First-principles data

r²SCAN predicts that Ba5Mg3 [P4/mmm] has a slope of ln(magnetic moment) vs. ln(volume) of 0.94 and a bulk modulus −V(∂P/∂V) of 12.7 GPa.
r²SCAN gives GdNi [Cmcm] a slope of ln(magnetic moment) vs. ln(volume) of 0.14 and a bulk modulus −V(∂P/∂V) of 74.0 GPa.
r²SCAN gives Y2Fe2Ge2C [C2/m] a slope of ln(magnetic moment) vs. ln(volume) of 1.56 and a bulk modulus −V(∂P/∂V) of 103 GPa.
r²SCAN gives MnNi6Zn [P-6m2] a slope of ln(magnetic moment) vs. ln(volume) of 0.79 and a bulk modulus −V(∂P/∂V) of 184 GPa.
r²SCAN predicts that Ti5Bi4 [I4/m] has a slope of ln(magnetic moment) vs. ln(volume) of 1.18 and a bulk modulus −V(∂P/∂V) of 55.3 GPa.
r²SCAN gives CrNiP [P-62m] a slope of ln(magnetic moment) vs. ln(volume) of 0.95 and a bulk modulus −V(∂P/∂V) of 160 GPa.
r²SCAN predicts that Ba2Sr5Ca3 [C2/m] has a slope of ln(magnetic moment) vs. ln(volume) of 0.14 and a bulk modulus −V(∂P/∂V) of 11.3 GPa.
r²SCAN predicts that AgGeF6 [P-1] has a slope of ln(magnetic moment) vs. ln(volume) of -0.03 and a bulk modulus −V(∂P/∂V) of 27.4 GPa.